Simulation summary

compound; symmetry; method; remark; result
MgCdPdO4; Imma; r²SCAN; -; "E_hull 5 meV/atom; cohesive energy Ec 4.07 eV/atom; ρ_calc 6.07 g cm⁻³"
C10H14CoN8O2; No. 2; r2SCAN+rVV10; -; total magnetic moment per atom 0.0 Bohr magnetons per atom
Cu4CrTe4; I-42m; r²SCAN; -; electronic density of states N(EF) with SO coupling 0.43 per eV per atom
RuNb3; No. 11; GGA-PBEsol; doubtful: it relaxed to a cell whose proportions differ from the given one's by over 8%; density of states within about 0.2 eV of the Fermi energy 0.668 states/eV per atom
BaGdCuTe3; Cmcm; HSE; -; "theoretical minimum vertical gap between the valence and conduction bands 1.46 eV; theoretical E_gap with SO coupling 0.95 eV"
DyCo2B2; I4/mmm; r²SCAN; -; "% change in a per 1% change in cell volume 0.23; Δc/c (%) per 1% ΔV/V 0.54"
La3Ru2Ga3; No. 12; r²SCAN; -; "average Bader volume per La atom 23.5 Å3; average Bader volume per Ru atom 21.4 Å3; average Bader volume per Ga atom 24.7 Å3"
BaPd2Zn3; No. 63; r²SCAN; -; "size of the Pd NMR quadrupolar coupling CQ 138 MHz; frequency of the uppermost Pd NQR line 41.0 MHz"